First-principles data

Compound  Symmetry  Theory  Remark  Magnetic moment per formula unit [μB]
NiO  R-3m  r2SCAN  -  0.00
InSn2Te2I  Cmcm, No. 63  r2SCAN+rVV10  -  0.00
CuNiF6  P-1, No. 2  r2SCAN  the magnetic order is undecided  1.00
ZrSe3  P21/m  HSE06+D3  -  0.00
rutile-type NiF2  -  r2SCAN  in its own antiferromagnetic order  0.00
W3Fe  R-3m, No. 166  r2SCAN  another spin order may be lower  2.50
VSnO4  Cmmm, No. 65  HSE06  -  1.00
Co3As  Pm-3n, No. 223  PBEsol  another spin order may be lower  4.10